First-principles data

SnHfO₄ [P4/nmm]; DFT-r2SCAN; harmonic mean of the directional hole effective masses 0.941 m0
SnIn₂Se₅ [P1]; DFT-r2SCAN; harmonic mean of the directional hole effective masses 0.547 m0
Cs2BaSn2Te4 [C2/m]; DFT-r2SCAN; harmonic mean of the directional hole effective masses 0.619 m0
BiHgBaNa [F4̄3m], +0.5% biaxial strain parallel to (111); LMBJ (remark: doubtful); harmonic mean of the directional hole effective masses 0.699 m0
PbSrS₂ [P4/mmm]; DFT (LDA); harmonic mean of the directional hole effective masses 0.114 m0
SnAl₂ZnO₆ [R3]; DFT (LDA); harmonic mean of the directional hole effective masses 2.015 m0
ZnCa₂BaSi₂O₈ [P3̄m1]; DFT-PBEsol (remark: doubtful); harmonic mean of the directional hole effective masses 1.958 m0
Cs₂SO₃ [P3̄m1]; DFT-PBEsol; harmonic mean of the directional hole effective masses 2.146 m0; modulus of rigidity (Hill average) 7.82 GPa; polycrystalline Young's modulus (Hill) 21.19 GPa; VRH Poisson's ratio 0.355; polycrystalline P-wave velocity 2.894 km s⁻¹
GeIBr₂ [C2/m], under an applied pressure of 3 GPa; r2SCAN+D3(BJ) (remark: doubtful); harmonic mean of the directional hole effective masses 1.506 m0
Cs₃SbF₆ [R3]; DFT-PBEsol (remark: doubtful); harmonic mean of the directional hole effective masses 4.014 m0
Zn₄PbSe₅ [Imm2]; HLE17 (remark: doubtful); harmonic mean of the directional hole effective masses 0.979 m0
gallium orthotantalate [Cmmm]; DFT-r2SCAN; harmonic mean of the directional hole effective masses 1.735 m0
Ga₂In₂BAs₅ [I4̄m2]; TASK; harmonic mean of the directional hole effective masses 0.113 m0
Al₃PAs₂ [P6₃mc]; DFT-PBEsol; harmonic mean of the directional hole effective masses 0.320 m0; modulus of rigidity (Hill average) 40.10 GPa; polycrystalline Young's modulus (Hill) 102.5 GPa; elastic stiffness constant C11 136.1 GPa; elastic stiffness constant C12 53.79 GPa
HfRb₂ClBr₅ [I4mm]; DFT-PBEsol (remark: doubtful); harmonic mean of the directional hole effective masses 1.039 m0
C₁₄H₁₂Cl₆Si₂ [P1̄]; r2SCAN+D3(BJ) (remark: doubtful); harmonic mean of the directional hole effective masses 4.889 m0
InGeS [R3̄m]; DFT-r2SCAN; harmonic mean of the directional hole effective masses 0.188 m0
Al₄InSb₃As₂ [R3m]; DFT-r2SCAN; harmonic mean of the directional hole effective masses 0.209 m0
GaCuSr₂O₃S [P4/nmm], +1.8% shear, axes [001] and [110]; DFT-PBEsol; harmonic mean of the directional hole effective masses 0.851 m0; E(ε) − E(0) 0.866 meV/atom; shear stress 1.065 GPa
VRbN₂ [Fd3̄m]; SG4 (remark: doubtful); harmonic mean of the directional hole effective masses 0.259 m0
NaCs₂AsBr₅Cl [I4mm]; DFT-r2SCAN (remark: doubtful); harmonic mean of the directional hole effective masses 1.853 m0
BiSc₂AsO₆ [R3m]; MS-B86bl; harmonic mean of the directional hole effective masses 1.893 m0
CdB₂SiO₆ [R3̄]; DFT-r2SCAN; harmonic mean of the directional hole effective masses 1.674 m0
In₂SSe₂ [Imm2]; TASK (remark: doubtful); harmonic mean of the directional hole effective masses 1.393 m0
SnIn₂GeO₇ [Cm]; DFT-r2SCAN; harmonic mean of the directional hole effective masses 2.016 m0; mixing energy relative to In₂Ge₂O₇ and In₂Sn₂O₇ in the C2/m structure -8.318 meV/atom
C₆H₄ClNO₂ [P1̄]; r2SCAN+D3(BJ) (remark: doubtful); harmonic mean of the directional hole effective masses 5.568 m0
CuLiNaAs [Ama2]; PBEsol+U; harmonic mean of the directional hole effective masses 0.449 m0
C₁₆H₄F₆P₂Se₂ [P1̄], under an applied pressure of 1.5 GPa; rVV10; harmonic mean of the directional hole effective masses 1.927 m0
C₆H₄F₄Br₂N₂ [P1̄], constrained to the C₆H₄F₄I₂N₂ lattice; r2SCAN+D3(BJ) (remark: doubtful); harmonic mean of the directional hole effective masses 3.054 m0
Rb2TlPO4 [I-42m]; AM05 (remark: doubtful); harmonic mean of the directional hole effective masses 3.171 m0
AlGa₄ScAs₆ [P3m1]; DFT-r2SCAN; harmonic mean of the directional hole effective masses 0.244 m0
post-perovskite magnesium metagermanate [Cmcm]; DFT-PBEsol; harmonic mean of the directional hole effective masses 1.731 m0